VNbC$_2$ [R$\bar{3}$m] / r2SCAN meta-GGA / unit cell volume (hexagonal axes, Z = 3) 121.7 Å³